First-principles data

With r²SCAN+U+rVV10, we obtain for NiSb2F8·6H2O [P21/c] a formation enthalpy of -1.62 eV/atom.

With DFT-PBEsol, we obtain for Ga substituting for B in Mo5B2P [Fmmm] (1 in 8) a substitution energy E_sub of 2.39 eV.

With DFT-r2SCAN, we obtain for AcTiTaO6 [C2] a distance to the convex hull of 0.0 meV per atom, a cohesive energy of 7.17 eV/atom, a mass per unit volume of 7.35 g cm⁻³ and a formation enthalpy with spin-orbit coupling of -3.480 eV/atom.

Calculations on a 2D form of HfVS2Se2 [Cm] (1-layer) with r²SCAN+D3(BJ)-ATM yield an energy of cleavage of 0.30 J/m².